First-principles data

r2SCAN run on SrBa2Si6O12N2 in #147 finished: bulk over shear modulus = 1.63, longitudinal sound speed = 6.07 km/s, transverse sound speed = 3.52 km/s, mean sound speed = 3.91 km/s, Debye temperature = 489 K, minimum lattice thermal conductivity = 1.3 W/(m K)